crystal	symmetry	method	remark	result
Cr₂FeO₅	Amm2	PBE+U	another spin order may be lower	total spin moment per formula unit 5.00 μB
TiCd2	P6/mmm	r2SCAN meta-GGA	other calculations of this phase find no net moment	net magnetic moment 1.37 μB/formula unit
TiTa6WP8	Cmm2	r2SCAN meta-GGA	-	net magnetic moment per f.u. 0.00 μ_B
RuTiCa₂O₆	P2₁/c	r2SCAN meta-GGA	-	net moment per formula unit 2.0 μB
AgInV2O6	P4/mmm	rSCAN	doubtful; another spin order may be lower	net moment per formula unit 1.45 μB
Cs7CuPt4Br8Cl16	Cmm2	HSEsol	-	total magnetic moment 0.00 μB/formula unit
Y₅SiTe₅	C2/m	r2SCAN+rVV10	-	net magnetic moment 0.00 μB per formula unit
Co₂FeLu	R-3m	r2SCAN meta-GGA	-	net moment per formula unit 4.94 μB